Computed values

1. La2InGaTe5 (#36): r2SCAN+rVV10 E_hull 90 meV atom⁻¹, cohesion energy 4.11 eV per atom, total DOS at the Fermi energy 0.13 per eV per atom, Sommerfeld constant without mass enhancement 2.88 mJ/(mol K²), calculated density 6.39 g/cm³, ΔHf (incl. SOC) -1.140 eV per atom
2. Nb4AuAl (#65): r²SCAN E_hull 16 meV atom⁻¹, cohesion energy 5.70 eV per atom, total DOS at the Fermi energy 0.77 per eV per atom, Sommerfeld constant without mass enhancement 10.86 mJ/(mol K²), calculated density 9.48 g/cm³, ΔHf (incl. SOC) -0.258 eV per atom
3. Y8RhPd2 (#12): r²SCAN E_hull 59 meV atom⁻¹, cohesion energy 4.71 eV per atom, total DOS at the Fermi energy 0.88 per eV per atom, Sommerfeld constant without mass enhancement 23.0 mJ/(mol K²), calculated density 5.91 g/cm³
4. Ti8VSb2 (#71): r²SCAN E_hull 79 meV atom⁻¹, cohesion energy 4.54 eV per atom, total DOS at the Fermi energy 0.71 per eV per atom, Sommerfeld constant without mass enhancement 18.5 mJ/(mol K²), calculated density 5.82 g/cm³, ΔHf (incl. SOC) -0.244 eV per atom